First-principles data

ordered Mg₀.₅Zn₀.₅Br₂ (P2₁/c), (0 0 1) surface plane | DFT-r2SCAN | surface energy: 0.09 J/m2